Calculated properties

When AlV3O6F2 (Pmma) is calculated with r²SCAN+U, the density is 4.33 g/cm3 and the energy above the lowest-energy combination of other phases is 32 meV atom⁻¹. When R-3m RbDyO2(10-14) on P2/c InTaO4(110) is calculated with r²SCAN+rVV10 with HSE06 band edges (remark: 4f levels left out), the valence band offset ΔE_v (positive if lower in InTaO4) is 1.43 eV and the conduction band offset ΔE_c (positive if lower in InTaO4) is 1.11 eV. When InSbTe3 (No. 160) is calculated with r²SCAN+rVV10, the number of 5s electrons per tellurium atom in filled states is 1.8, the tellurium 5s band centre (filled states only, valence band top at zero) is -11.15 eV, the number of 5p electrons per tellurium atom in filled states is 4.3 and the tellurium 5p band centre (filled states only, valence band top at zero) is -2.65 eV. When La3GaSe2 (No. 71) is calculated with r²SCAN+rVV10, the second-order elastic constant C44 is 24.6 GPa, the second-order elastic constant C55 is 68.5 GPa and the second-order elastic constant C66 is 22.8 GPa. We ran PBEsol on CuZnGaSe3 (Cm) and found that its average volume per atom is 22 Å³ per atom. When the (111) surface of Fe2VSi (Fm-3m) (ending in half a plane of V over Fe) is calculated with r²SCAN, the electron work function is 3.6 eV. We ran r²SCAN+rVV10 shifted to the HSE06 gap on NaCmPo2 (No. 166) and found that its computed offset of the absorption onset above the band gap is 0.13 eV, its lowest photon energy with direct absorption coefficient α_dir ≥ 10 μm⁻¹ is 2.38 eV, its α_direct at λ = 589 nm is 6.8 per μm and its theoretical maximum power conversion efficiency of a 0.5 μm thick solar cell from direct absorption is 26.6 %. We ran MACE-MPA-0 (machine-learned potential) on GeSe2 (I41/amd) and found that its min. optical phonon freq. at Γ (imag. as negative) is -41.25 cm^-1. We ran r²SCAN on double perovskite Ca2AlNbO6 and found that its mean onsite force constant of the calcium atoms is 120 N/m, its mean onsite force constant of the aluminum atoms is 284 N/m, its mean onsite force constant of the niobium atoms is 523 N/m and its mean onsite force constant of the oxygen atoms is 216 N/m. We ran r²SCAN+DMFT at 600 K with U = 6.6 eV, J = 1 eV and a fixed double counting on kagome Fe3Sn2 (R-3m) (u: 6.6, j: 1.0, double counting: fixed, bands: r2scan, kelvin: 600) and found that its proportion of states on the magnetic ions at the poorer edge of the DMFT band gap, defined as 0 if the gap is absent or set by a broad band is 0.00 %. We ran r²SCAN+rVV10 on P4/mmm MnPt(001) on Fm-3m CaSe(100) (remark: this method failed a lab check: work of separation) and found that its work of separation W_sep is 1.36 J m⁻². We ran r²SCAN on Ca17Mg11Al (Cm) and found that its average volume per atom is 33 Å³ per atom.